First-principles data

compound	space group	system	functional	remark	result
hexagonal uranium scandium antimonide U₃ScSb₅	P6₃/mcm	-	r2SCAN+rVV10	-	average interband dielectric loss factor ε″ over the 800–2500 nm band 24
rhombohedral strontium palladium fluoride SrPdF₆	R-3	-	LDA	-	minimum optical phonon frequency ω_min at the Γ point (imaginary modes negative) 107.0 cm^-1
hexagonal intermetallic Y₇Pt₃	P6₃mc	neutral point defect Cᵢ, 40-atom cell	r2SCAN	-	near-Fermi-level density of states (DOS, window half-width ≈ 0.4 eV) 1.207 states/eV per atom
betaII-Li₂ZnSiO₄	-	at 600 K	r2SCAN	-	cutoff frequency for 50% of the phonon heat transport 72 cm^-1; cutoff frequency for 90% of the phonon heat transport 188 cm^-1
Pd2ZrSn	P63/mmc	-	r2SCAN	-	closest Pd–Sn contact distance 2.70 Å; closest Pd–Zr contact distance 2.90 Å
zinc-blende CdS	-	point defect Er_{Cd}, in the growth that favours it most	r2SCAN with HSE06 band edges	further charges may be stable	ΔHf (EF = E_VBM + Eg/2) 0.13 eV
orthorhombic terbium nickel germanide TbNiGe₃	Cmmm	-	r2SCAN	-	elastic tensor component C44 59.2 GPa; elastic tensor component C55 61.7 GPa; elastic tensor component C66 77.2 GPa
tetragonal magnesium indium aluminum oxide MgInAlO₄	P4₁22	-	r2SCAN	-	vibrational Helmholtz free energy at 50 K 76 meV/atom; vibrational Helmholtz free energy at 100 K 75 meV/atom; vibrational Helmholtz free energy at 200 K 69 meV/atom; vibrational Helmholtz free energy at 298 K 57 meV/atom; vibrational Helmholtz free energy at 600 K -16 meV/atom; vibrational Helmholtz free energy at 1000 K -166 meV/atom
tetragonal barium iron cobalt phosphide BaFeCoP₂(1 0 0) slab	I-4m2	7.4 Å film	PBEsol	-	surface energy γ 1.5 J/m2
rhombohedral magnesium chromium tin selenide MgCr₂SnSe₆	R3	-	r2SCAN and HSE06	signs depend on the cell's orientation	piezo constant e11 0.06 C m⁻²; piezo constant e14 0.06 C m⁻²; piezo constant e15 -0.06 C m⁻²; piezo constant e22 -0.16 C m⁻²; piezo constant e31 -0.02 C m⁻²; piezo constant e33 0.34 C m⁻²
rhombohedral thorium iron hydride Th₂Fe₁₇H₃	R-3m	-	r2SCAN	-	volume magnetization μ0M 1.78 T; spin polarization at the Fermi level -41 %
tetragonal ordered Hf₀.₅Ti₀.₅GeO₄	I-4	+0.8% biaxial strain in the (001) plane	r2SCAN	-	cell parameter a 4.817 Å; length of lattice vector c 10.30 Å; crystallographic density Dx 6.939 g/cm³; mean nearest-neighbour distance 1.831 Å; minimum first-shell coordination distance d_min of Hf 2.100 Å; longest Hf bond length in the first coordination shell 2.250 Å